Simulation summary

[r2SCAN+rVV10] La₂Bi (110) (I4/mmm), terminated by LaBi over La: work function Φ = 3.33 eV